First-principles data

CaGe₂VO₇ (C2, no. 5) by r2SCAN+U → bandgap pressure coefficient αP 1.8 meV/GPa, calculated band-gap deformation potential dE_g/d ln V -0.24 eV, calculated derivative of the smallest direct gap with respect to ln V -0.45 eV, d ln M/d ln V 0.38, incompressibility K 133 GPa
Cu₃Sn (I4/mmm, no. 139), neutral C interstitial (Cᵢ), 32-atom cell by HSE → average DOS within approximately ±0.4 eV of the Fermi level 0.231 states/eV per atom
Ti₃FeNi₂ (P4/mmm, no. 123) by r²SCAN → volume per atom 13 Å^3/atom
Ag₃MoO₃F₃ (R3, no. 146), hole carriers by r2SCAN with spin–orbit coupling → S (900 K, doping 1e+18 cm⁻³) 816 μV/K, S (900 K, doping 1e+19 cm⁻³) 618 μV/K, S (900 K, doping 1e+20 cm⁻³) 419 μV/K, S (900 K, doping 1e+21 cm⁻³) 221 μV/K
RbPbAs (P3m1) by r2SCAN with spin–orbit coupling → valence-band spin splitting 140 meV, magnitude of the conduction-band spin splitting 310 meV, spin-splitting parameter α of the conduction band 2.3 eV Å
NiSnTe (Pca21) by r²SCAN → average Bader volume per Ni atom 14.4 Å^3, average Bader volume per Sn atom 22.0 Å^3, average Bader volume per Te atom 26.6 Å^3
LuAuGe (P6₃mc, no. 186) by r2SCAN with spin–orbit coupling (remark: The undoped crystal's own electrons and holes change the coefficient by 10 μV/K or more up to 10²⁰ per cm³ at 300 K, up to 10²⁰ at 600 K and up to 10²⁰ at 900 K, and the second set's often at heavier doping and lower temperature too. Those values, of which some even have their sign reversed, hang on the overlap, and on giving electrons and holes the same relaxation time. r2SCAN can close a real gap) → intrinsic σ/τ along the a axis at 300 K 38 ×10¹⁸ per Ω m s, intrinsic σ/τ along the a axis at 600 K 43 ×10¹⁸ per Ω m s, intrinsic σ/τ along the a axis at 900 K 50 ×10¹⁸ per Ω m s, relaxation-time-normalized electrical conductivity of the undoped crystal parallel to the c axis at 300 K 17 ×10¹⁸ per Ω m s, relaxation-time-normalized electrical conductivity of the undoped crystal parallel to the c axis at 600 K 19 ×10¹⁸ per Ω m s, relaxation-time-normalized electrical conductivity of the undoped crystal parallel to the c axis at 900 K 24 ×10¹⁸ per Ω m s
InTi3S6 (R-3) by r²SCAN → interband imaginary permittivity ε″ at 3 eV 4.1, interband imaginary permittivity ε″ at 5 eV 8.4
Ca3Zn3Te2O12 (Ia-3d), interstitial H, in the growth that favours it most by r2SCAN with HSE06 band edges → defect formation energy at the valence band maximum (q = +1) -2.01 eV, defect formation energy at the valence band maximum (q = -1) 5.40 eV
ScPt2Al2 (P21/m) by r²SCAN → optical dielectric constant (real part, 633 nm) 0.67, imaginary permittivity ε″ at 633 nm 20
Ca₂Co (I4/mmm, no. 139) by r²SCAN → absorption cross section per unit volume of a small sphere in water from 400 to 700 nm 28 μm²/μm³, absorption cross section per unit volume of a small sphere in water from 700 to 1350 nm 5.7 μm²/μm³
Li₂Ni₃O₆ (P-1, no. 2) by r2SCAN+U → electric field gradient (EFG) Vzz at lithium nuclei -0.106 ×10²¹ V/m², EFG asymmetry parameter η at the Li site 0.58, size of the Li NMR quadrupolar coupling CQ 0.103 MHz, highest Li NQR frequency 0.054 MHz